Simulation summary

| formula | symmetry | system | functional | result |
|---|---|---|---|---|
| monoclinic SrMgB2O5 | No. 14 | aluminum at the magnesium position (AlMg) | r²SCAN with HSE06 band edges | PL band width W(300 K) for hole capture by the -1 state 1.11 eV |
| tetragonal SrMg2Sn2 | No. 139 | uniaxial strain ∥ [110]: +2.4% | MACE-MPA-0 (machine-learned potential) | lowest Γ-point phonon frequency excluding acoustic modes (imaginary reported as negative) 44.79 cm⁻¹ |
| monoclinic Rb2MgThTe4 | No. 10 | - | r²SCAN+rVV10 | calculated minimum vertical gap between the valence and conduction bands 1.58 eV; calculated band gap with SOC 1.40 eV |
| monoclinic Sr8RhCu2 | No. 12 | - | r²SCAN+rVV10 | N(EF) 0.57 per eV per atom |
| NiVSbO6 | P-31c | - | r²SCAN+U | paramagnetic Curie–Weiss temperature -19 K |
| orthorhombic RaTa6O16 | No. 38 | - | HSE06 hybrid DFT | calculated band gap 3.67 eV |
| monoclinic K4H2ClBr | No. 10 | +3% equibiaxial strain in (001) | HSE06+BSE | binding energy Eb of the lowest-energy direct exciton 1.116 eV; excitation energy of the lowest-lying bright excitonic state 3.517 eV; BSE refractive index at 589 nm 1.884 |
| PbZr(PO4)2 | C2/m | - | r2SCAN meta-GGA | avg. Bader vol. (Pb) 22.4 Å^3; avg. Bader vol. (Zr) 10.0 Å^3; avg. Bader vol. (P) 2.8 Å^3; avg. Bader vol. (O) 16.2 Å^3 |
| orthorhombic CeFeO3 | - | - | r²SCAN+U | E_VBM − E_VBM(opposite spin) 2.01 eV; fully spin-polarised energy range at the bottom of the conduction band 0.03 eV |
| CaCrF5 | C2/c | at 300 K | r²SCAN+U | frequency at which the normalised accumulated lattice thermal conductivity for 100 nm crystallites reaches 50% 97 cm⁻¹; frequency at which the normalised accumulated lattice thermal conductivity for 100 nm crystallites reaches 90% 375 cm⁻¹ |
| trigonal TiWP2 | No. 164 | - | r2SCAN meta-GGA | Ti-3d N(EF) per eV per Ti atom 0.83; W-5d N(EF) per eV per W atom 0.54; P-3p N(EF) per eV per P atom 0.095 |
| trigonal SrMgIr2Ga2 | No. 164 | - | r2SCAN meta-GGA | electric field gradient Vzz at Sr -3.91 ×10²¹ V/m²; EFG asymmetry parameter η at the Sr site 0.00; abs(CQ) for Sr 28.8 MHz; position of the highest-frequency peak in the strontium NQR spectrum 4.81 MHz; electric field gradient Vzz at Mg 1.64 ×10²¹ V/m²; EFG asymmetry parameter η at the Mg site 0.00 |